Simulation summary

ZnTe(110) covered by CdZnTe2(112) [zincblende (110)] by r2SCAN+rVV10 with dielectric-dependent hybrid r2SCAN band edges (remark: not checked against measurements) => valence offset (film less substrate) 0.01 eV, conduction offset (film less substrate) -0.48 eV
ZnSiO3 (zinc metasilicate) (Amm2), at the lattice parameters of ZnGeO3 by DFT-HSE06 => mean distance to the nearest neighbour 1.731 Å, mean distance from the Si site to its 4 nearest neighbours 1.678 Å
Ti2Se3 (R-3) by DFT-r2SCAN => states at the Fermi level per eV per atom of its element (Ti 3d) 1.11, states at the Fermi level per eV per atom of its element (Se 4p) 0.076
NiCu6Zn (P4/mmm) by DFT-r2SCAN => bulk modulus 164 GPa
ordered Na0.5Li0.5GaCl4 (I-4m2) by r2SCAN+rVV10 => mean electron effective mass 0.53 m_e
V2CoIr9 (P4/mmm) by DFT-r2SCAN => log moment slope with log volume 1.26, hydrostatic bulk modulus 332 GPa
YRh4In3 (R-3m) by DFT-r2SCAN => reflectance (450 nm) 47 %, reflectance (550 nm) 46 %, reflectance (633 nm) 50 %, reflectance (650 nm) 50 %
Ta5Ge3(111) (I4/mcm) by DFT-r2SCAN => work function 4.31 eV